Crystal  Space group  Theory  States at Fermi level with spin-orbit coupling [per eV per atom]
Ga$_{6}$IrLa  P4/mmm  DFT-r2SCAN  0.36